First-principles data

Formula  Method  Remark  Result
Fm-3m Ag(111) on R-3m PdCoO2(0001)  r2SCAN+rVV10  -  work of separation 3.56 J/m²; shortest distance across 2.79 Å; contact potential 0.0697 eV
film of ScAl₃(110) on In₂O₃(110)  r2SCAN+rVV10  this method failed a lab check: work of separation  work of separation 2.82 J/m²
film of Rb₂S₃(110) on MnO(100)  r2SCAN+rVV10  -  work of separation 0.40 J/m²; shortest distance across 2.58 Å; interface dipole -0.77 eV
film of NdScO₃(001) on YScO₃(001)  r2SCAN+rVV10  -  work of separation 3.38 J/m²; shortest distance across 2.07 Å; interface dipole -0.30 eV